crystal, space group, case, observed, method, remark, result
Cu3Sc4Te8, Imm2, -, -, r2SCAN+rVV10, -, ΔH_f -0.98 eV/atom
Y3ZnGa, Cmcm, -, -, r2SCAN, -, "plasma energy 1.72 eV; root-mean-square Fermi velocity 2.18 ×10⁵ m/s; product of electrical resistivity ρ and carrier mean free path λ 41.3 ×10⁻¹⁶ Ω m²; lowest Drude plasma frequency 1.33 eV; ω_p,max 2.13 eV; product of resistivity and electron mean free path along the most favourable axis 30.4 ×10⁻¹⁶ Ω m²"
BaSrMgBi2, Cmc21, -, -, r2SCAN shifted to the HSE06 gap with spin–orbit coupling, -, index of refraction for a-polarized light (589 nm) 3.97; index of refraction for b-polarized light (589 nm) 3.77; index of refraction for c-polarized light (589 nm) 4.05
Ta2BS, P63/mmc, -, -, r2SCAN, -, imaginary dielectric function ε_2 (interband only) at 0.5 eV 27; imaginary dielectric function ε_2 (interband only) at 0.75 eV 18; imaginary dielectric function ε_2 (interband only) at 1 eV 36; imaginary dielectric function ε_2 (interband only) at 1.25 eV 42; imaginary dielectric function ε_2 (interband only) at 1.5 eV 22; imaginary dielectric function ε_2 (interband only) at 2 eV 13
CdBeO2, I-42d, at T = 300 K, -, r2SCAN, -, lattice thermal conductivity κ_L in the a direction 9.2 W/m·K; lattice thermal conductivity κ_l in the b direction 9.2 W/m·K; lattice thermal conductivity along [001] 8.3 W/m·K
MnAu8Cu2, C2/m, -, -, WC, -, electronic density of states near the Fermi level (within about 0.4 eV) 0.307 states/eV per atom; spin polarization around the Fermi energy -7.98 %; maximum site-projected spin moment 4.131 Bohr magnetons
Y2Mo3O12, P-42_1m, -, "Y2Mo3O12 (phase not stated): optical gap = 4.1 eV (undoped, sol-gel sample, absorbs water, optical absorption)", HSE06, -, calculated smallest valence-to-conduction band separation at the same k-point 5.04 eV; bandgap calculated with spin–orbit coupling (SOC) 5.02 eV
CoRhNi4Al8, P2/m, -, -, PET-OMat-S (machine-learned potential), -, ΔH_f -0.67 eV/atom
TiNi, Fd-3m, treated as non-magnetic, TiNi (phase not stated): bulk modulus = 140 GPa, r2SCAN, -, bulk modulus K 169 GPa
BaAt2·2H2O, C2/c, -, -, r2SCAN shifted to the HSE06 gap, -, direct absorption edge (α = 1 μm⁻¹) 3.68 eV; calculated optical absorption onset relative to E_g 0.14 eV; direct absorption edge (α = 10 μm⁻¹) 4.59 eV; direct contribution to the absorption coefficient at 589 nm 0.00 per μm; ideal solar cell efficiency for a 0.5 μm thick absorber with direct absorption only 0.6 %
Ba2TiO4, P21/c, "La on Ba's site, site 4e at 0.03 -0.0 0.3", -, r2SCAN with HSE06 band edges, -, no. of unpaired e⁻ (charge +1) 0.00; no. of unpaired e⁻ (charge 0) 1; no. of unpaired e⁻ (charge -1) 0.00
RbAcAu2Sb2, P-3m1, 121Sb Mössbauer spectroscopy, -, r2SCAN+rVV10, -, isomeric shift of Sb referred to InSb 0.96 mm/s; Sb quadrupole coupling constant 10.80 mm/s; V_zz(Sb) -24.6 ×10²¹ V/m²; EFG asymmetry parameter η at the Sb site 0.00
Ba3GeO, Cmcm, -, -, PBEsol, -, mean atomic volume 29.5 Å³/atom
Fr2Au2Tl, C2/c, -, -, r2SCAN, -, mean Bader effective charge Q_B of Fr 0.70 e; mean Bader effective charge Q_B of Au -0.73 e; mean Bader effective charge Q_B of Tl 0.08 e
K2ZnP2O7, P4_2/mnm, -, -, r2SCAN, -, square root of the c-axis mean-square displacement (MSD) of K at 298 K 0.110 angstrom; 298 K rms displacement ⟨u_⊥c²⟩^(1/2) of potassium atoms 0.128 angstrom; square root of the c-axis mean-square displacement (MSD) of Zn at 298 K 0.107 angstrom; 298 K rms displacement ⟨u_⊥c²⟩^(1/2) of zinc atoms 0.088 angstrom; square root of the c-axis mean-square displacement (MSD) of P at 298 K 0.086 angstrom; 298 K rms displacement ⟨u_⊥c²⟩^(1/2) of phosphorus atoms 0.082 angstrom
LaNbAl4, F-43m, -, -, HSE06, -, modulus of rigidity (Hill average) 38.25 GPa; Young's modulus E in the Hill approximation 101.8 GPa; elastic stiffness coefficient c11 173.9 GPa; elastic stiffness coefficient c12 63.11 GPa; elastic stiffness coefficient c44 29.74 GPa; isotropic Poisson ratio (VRH) 0.330
ZrGeTeSe3, Cmc2_1, -, -, r2SCAN+rVV10 shifted to the HSE06 gap, -, calculated optical absorption onset relative to E_g 0.25 eV; direct absorption edge (α = 10 μm⁻¹) 1.63 eV; direct contribution to the absorption coefficient at 589 nm 10 per μm; ideal solar cell efficiency for a 0.5 μm thick absorber with direct absorption only 24.6 %
CsVMo2O8, P-3m1, -, -, r2SCAN+U, -, conduction-band effective mass parallel to the ab plane 10 mₑ
Ba5Sn4, C2/m, -, -, r2SCAN, -, elastic constant C46 -0.8 GPa
Ca3ZnGe3, C2/m, -, -, r2SCAN, -, elastic constant C46 2.8 GPa
Lu2Zn2Al4SiGe, Amm2, lattice parameters set to La2Zn2Al4SiGe values, -, r2SCAN, -, electronic density of states near the Fermi level (within about 0.2 eV) 0.499 states/eV per atom
C30H24CdN4O8, P-1, -, -, r2SCAN+rVV10, -, elastic constant C24 4.3 GPa; elastic constant C25 -1.8 GPa; elastic constant C26 -3.6 GPa; elastic constant C34 11.0 GPa; elastic constant C35 -1.9 GPa; elastic constant C36 -13.8 GPa
SrS3, Aea2, -, -, r2SCAN+rVV10, elastically unstable, elastic constant C44 -11.2 GPa; elastic constant C55 7.3 GPa; elastic constant C66 25.5 GPa
Mg2MoNi9, R3m, -, -, r2SCAN, -, "plasma energy 2.68 eV; root-mean-square Fermi velocity 2.24 ×10⁵ m/s; product of electrical resistivity ρ and carrier mean free path λ 18.9 ×10⁻¹⁶ Ω m²; lowest Drude plasma frequency 2.04 eV; ω_p,max 2.94 eV; product of resistivity and electron mean free path along the most favourable axis 16.3 ×10⁻¹⁶ Ω m²"
alunite (KAl3(SO4)2(OH)6), -, -, -, r2SCAN, -, effective mass of holes in the a–b plane 1.9 mₑ; hole effective mass along the c axis 9.7 mₑ
AgZnPO4, P21, -, -, r2SCAN, -, splitting of the top two valence bands 0.00 eV
Ag10Si3S11, P-1, "V_Ag, 2i site at (0.39, 0.97, 0.3), under the growth conditions most favorable for the defect", -, r2SCAN with HSE06 band edges, -, formation energy at the VBM for charge state 0 0.65 eV; formation energy at the VBM for charge state -1 0.81 eV
YAl3Ge3, R-3, -, -, r2SCAN, -, "current spin polarization P (majority minus minority) 0.00 %; smallest principal value of the plasma frequency tensor 1.40 eV; largest plasma energy ħω_p along any direction 1.72 eV; bulk resistivity times mean free path, ρ_0λ 86.8 10⁻¹⁶ Ω m²; resistivity times electron mean free path along the axis where the product is smallest 76.2 10⁻¹⁶ Ω m²; product of bulk resistivity and mean free path along the least favourable axis 120.1 10⁻¹⁶ Ω m²"
RaSiAs2, I-42d, -, -, r2SCAN+rVV10, -, mean atomic volume 27.9 Å³/atom
Ta3Nb3Ru2, I4mm, -, -, r2SCAN+SOC, -, mean atomic volume 16.8 Å³/atom
La3Ge2S8Cl, C2/c, -, -, r2SCAN, -, avg. Bader vol. (La) 21.1 Å3; avg. Bader vol. (Ge) 11.9 Å3; avg. Bader vol. (S) 27.8 Å3; avg. Bader vol. (Cl) 33.9 Å3
Hf5Al2C3, R-3m, -, -, r2SCAN, -, reflectivity at 450 nm 43 %; reflectivity at 550 nm 43 %; reflectivity at 633 nm 50 %; reflectivity at 650 nm 50 %